Computed values

| Formula | Space group | System | Method | Remark | Highest zone-center phonon [cm-1] |
|---|---|---|---|---|---|
| Sr3Al2ZrO8 | P-3m1, No. 164 | - | r²SCAN | has imaginary modes; without LO-TO splitting | 916 |
| SrCa2Te3 | Immm, No. 71 | - | r²SCAN+rVV10 | without LO-TO splitting | 184 |
| SrGeAs2O8 | C2/m, No. 12 | fixed BaGeAs2O8 cell | PBEsol | without LO-TO splitting | 889 |
| Sr2AgSb | Fm-3m, No. 225 | - | PBEsol | without LO-TO splitting | 118 |